Calculated properties

Task: estimate the r2SCAN result for orthorhombic Ag<sub>2</sub>AsSe<sub>3</sub> (#44).
Answer: unit cell volume (Z = 2) 309.7 Å³

Task: estimate the r2SCAN result for orthorhombic LaCo<sub>2</sub>Al<sub>5</sub> (#71).
Answer: unit cell volume (Z = 2) 270.4 Å³

Task: estimate the LDA result for Ba2BiNbO6 (Fm-3m).
Answer: unit cell volume (40 atoms) 617.5 Å³

Task: estimate the SG4 result for tetragonal MoPt<sub>2</sub> (#139).
Answer: unit cell volume (Z = 2) 89.46 Å³

Q: What does r2SCAN+rVV10 give for KBi(IO3)4 (Cc)?
A: The unit cell volume (144 atoms) is 2282 Å³.

Task: estimate the r2SCAN result for trigonal MgIr<sub>2</sub>Zn<sub>3</sub>Si<sub>2</sub> (#156).
Answer: unit cell volume (8 atoms) 120.6 Å³ and volume per atom 15.07 Å³

Task: estimate the r2SCAN result for tetragonal CoSn<sub>2</sub> (#140).
Answer: unit cell volume 216.2 Å³ and number of formula units Z 4

Task: estimate the rev-vdW-DF2 result for rhombohedral AuInSe<sub>2</sub> (#166).
Answer: unit cell volume (hexagonal axes, Z = 3) 341.7 Å³

Q: What does r2SCAN give for monoclinic Mn<sub>3</sub>V<sub>3</sub>O<sub>8</sub> (#12)?
A: The unit cell volume (Z = 2) is 305.5 Å³ and the volume per atom is 10.91 Å³.

Q: What does r2SCAN+D3(BJ) give for rhombohedral HgAl<sub>4</sub>As<sub>4</sub>S (#160)?
A: The unit cell volume (hexagonal axes) is 691.0 Å³ and the number of formula units Z is 3.

Task: estimate the r2SCAN+rVV10 result for cubic Ca<sub>3</sub>PbSe<sub>4</sub> (#221).
Answer: unit cell volume 213.9 Å³, number of atoms in the cell 8 and volume per atom 26.74 Å³

Q: What does WC give for B2 LaMg?
A: The unit cell volume (2 atoms) is 59.90 Å³ and the volume per atom is 29.95 Å³.